Simulation summary

[DFT-r2SCAN] La2OS2 [P21/c], at 600 K: 50% thermal conductivity accumulation frequency = 43 cm-1, 90% thermal conductivity accumulation frequency = 124 cm-1
[DFT-r2SCAN] ReAlGe [I4mm], at 300 K: 50% thermal conductivity accumulation frequency = 105 cm-1, 90% thermal conductivity accumulation frequency = 155 cm-1
[r2SCAN+rVV10] Ga4GeSb2Se [I-42m], at 300 K: 50% thermal conductivity accumulation frequency = 43 cm-1, 90% thermal conductivity accumulation frequency = 86 cm-1
[r2SCAN+U] Co3V2O8 [Cmc21], at 600 K: 50% thermal conductivity accumulation frequency = 67 cm-1, 90% thermal conductivity accumulation frequency = 154 cm-1
[r2SCAN+U] NiV(BO3)2 [P-1], at 600 K: 50% thermal conductivity accumulation frequency = 127 cm-1, 90% thermal conductivity accumulation frequency = 307 cm-1
[DFT-r2SCAN] Sr2P2S6 [P21/c], at 300 K: 50% thermal conductivity accumulation frequency = 35 cm-1, 90% thermal conductivity accumulation frequency = 75 cm-1